We ran r²SCAN on CoPd4Sc5 (P4/mmm, tetragonal) and found that its imaginary part of the interband dielectric function at 3 eV is 6.7 and its imaginary part of the interband dielectric function at 5 eV is 13.